Calculated properties

Crystal; Symmetry; System; Method; Remark; Result
YBi3Ti3O12; Pc; -; r2SCAN; -; "titanium 3d occupation number per atom 2.0; Ti 3d-band center vs. VBM (occupied states) -3.09 eV; oxygen 2p occupation number per atom 4.9; O 2p-band center vs. VBM (occupied states) -2.36 eV"
IrScB₄; Pbam, orthorhombic; -; r2SCAN; -; average interband dielectric loss factor ε″ over the 800–2500 nm band 23
Ga₄Y₃Ge₂; P6̄2m, hexagonal; -; r2SCAN; -; "C_abs/V of a small sphere in water (400–700 nm) 11 μm²/μm³; C_abs/V of a small sphere in water (700–1350 nm) 3.3 μm²/μm³"
RbPdTe; C2/m; -; r2SCAN+rVV10; -; calculated fundamental gap including spin–orbit effects 0.00 eV
Sc8P3NSe3; R-3m; -; r2SCAN; -; "Drude plasma frequency 2.66 eV; root mean square (RMS) electron velocity on the Fermi surface 3.08 ×10⁵ m/s; interconnect figure of merit ρλ 23.6 ×10⁻¹⁶ Ω m²; ħω_p,min 2.10 eV; largest principal value of ω_p 2.90 eV; ρλ product along the best axis 20.2 ×10⁻¹⁶ Ω m²"
Cs2Cu2P6O18·8H2O; P-1; -; r2SCAN; -; E_f -1.6 eV atom⁻¹
RuAl₂₀Y₁₁O₄₈; F222, orthorhombic; -; r2SCAN; -; E_f -3.5 eV atom⁻¹
La8AuIn2; C2/m; -; r2SCAN; -; worst-axis ρ_0λ 39.8 ×10⁻¹⁶ Ω m²
Hg₃MgSeTe₃; R3m, rhombohedral; -; HSE06; doubtful: the gap is so narrow that the bands may be inverted; hole effective mass (harmonic mean over directions) 0.062 m_0
Tl₂YBa; P4/mmm, tetragonal; -; r2SCAN; -; "avg. Bader vol. (Ba) 30.1 Å³; avg. Bader vol. (Y) 19.0 Å³; avg. Bader vol. (Tl) 39.9 Å³"
Ti₂La₃N₆; I4/mmm, tetragonal; -; r2SCAN; -; "visible transmittance T_vis at a film thickness of 10 nm 54 %; width of the hyperbolic region 0.16 eV; average interband dielectric loss factor ε″ over the 800–2500 nm band 1.9"
Cs2CoS2; Ibam; -; r2SCAN+rVV10; -; maximum sphere-projected spin moment 2.27 μB
MnCuSbO₆; P4₂nm, tetragonal; -; r2SCAN+U; -; "hull distance 61 meV atom⁻¹; ρ 6.09 g/cm³; heat of formation with spin-orbit effects included -1.368 eV atom⁻¹"
Sc2Se3; R-3; -; r2SCAN; -; ε(0) 20
NiAuSb2; P-3m1; -; r2SCAN; -; "real part ε_1 of the complex permittivity for 633 nm light -12; imaginary part of the dielectric function at 633 nm 24"
FeIrCl6; P-31c; -; HSE06; -; calculated VBM–CBM gap 2.0 eV
Nb₂HgRa₃O₉; P3̄m1, trigonal; -; HSE06; -; "calculated direct gap E_g^dir 4.38 eV; calculated fundamental gap including spin–orbit effects 4.22 eV; calculated direct band gap with SOC 4.29 eV"
Ba(VO)2(PO4)2·4H2O; P-1; -; r2SCAN+U; the magnetic order is undecided; net spin moment 0.1 μB/atom
Be₃ErP₃; R3̄, rhombohedral; -; r2SCAN shifted to the HSE06 gap; -; "real part of the refractive index at 589 nm with the electric field perpendicular to c 3.76; n_c(589 nm) 4.43"
PuTlGeS₄; P1̄, triclinic; -; r2SCAN+rVV10; -; "effective electron mass at 16° to the [11̄0] direction 6.3 m_0; effective electron mass at 16° to the [110] direction 30 m_0"
BaPtAs2; Cmcm; (001) surface, ending in BaPtAs2 over BaPtAs2; r2SCAN; -; "shift of the outer Ba atoms toward the vacuum, relative to the slab midplane 0.07 Å; shift of the outer Pt atoms toward the vacuum, relative to the slab midplane -0.27 Å"
K3CeNp2Se6; C2/m; -; r2SCAN+rVV10; -; "effective electron mass at 6° to the a* axis 0.63 m_0; conduction-band effective mass at 6° from the c axis 0.98 m_0; effective electron mass in the b direction 1.1 m_0"
Ir₂Si (010) (Pnma) grown on TiSi₂ (021) (Cmcm); -; -; r2SCAN+rVV10; -; "separation work 3.99 J/m²; minimum atom–atom distance between film and substrate 2.25 Å; Φ(Ir₂Si) − Φ(TiSi₂) 0.30 eV"
Fr2AmF7; C2/c; -; r2SCAN; -; "onset of opposite-spin states below the top of the valence band 0.26 eV; spin splitting between the conduction band edges 1.19 eV"